formula & space group & method & excess of the least direct gap over the band gap by DD-r2SCANH [eV] \\
\hline
Rb₂NaRhF₆ & Fm-3m, no. 225 & DD-r²SCANH with spin-orbit coupling & 0.00 \\
Sr2TiO4 & P4/mmm & DD-r²SCANH with spin-orbit coupling & 0.00 \\
HgMoO4 & Pmn21 & DD-r²SCANH with spin-orbit coupling & 0.56 \\
FrRbHfF₆ & Cm, no. 8 & DD-r²SCANH with spin-orbit coupling & 0.00 \\
K₂Ti(BO₃)₂ & R-3m, no. 166 & DD-r²SCANH & 0.00 \\
BaPb₂F₆ & P-3m1, no. 164 & DD-r²SCANH with spin-orbit coupling & 0.09 \\
Ba₂GaSbO₆ & Fm-3m, no. 225 & DD-r²SCANH with spin-orbit coupling & 0.00 \\
CaTeCl₆ & R-3, no. 148 & DD-r²SCANH with spin-orbit coupling & 0.05 \\
HfTiN₂Cl₂ & P2/c, no. 13 & DD-r²SCANH with spin-orbit coupling & 0.00 \\
zircon-type LuVO4 & I41/amd & DD-r²SCANH with spin-orbit coupling & 0.00 \\
α-MoO₃ & Pnma, no. 62 & DD-r²SCANH with spin-orbit coupling & 0.98 \\
Zn₂(BO₃)(OH) & P2₁, no. 4 & DD-r²SCANH with spin-orbit coupling & 0.20 \\
Hg3OI & P-1 & DD-r²SCANH with spin-orbit coupling & 0.00 \\
Tl₂WO₃(TeO₃) & R3m, no. 160 & DD-r²SCANH with spin-orbit coupling & 0.54 \\
anti-Ruddlesden-Popper Na₄OI₂ & - & DD-r²SCANH with spin-orbit coupling & 0.00 \\
NaScTi2O6 & Pmn21 & DD-r²SCANH & 0.04 \\
SrHgO₂ & R-3m, no. 166 & DD-r²SCANH with spin-orbit coupling & 0.21 \\
RbY(SeO₃)Cl₂ & P-1, no. 2 & DD-r²SCANH with spin-orbit coupling & 0.11 \\
Si₃O₄BrCl₃ & C2, no. 5 & DD-r²SCANH with spin-orbit coupling & 0.02 \\
CsRb₂BiF₆ & P2₁, no. 4 & DD-r²SCANH with spin-orbit coupling & 0.00 \\
β-Ca₃Al₂N₄ & - & DD-r²SCANH & 0.00 \\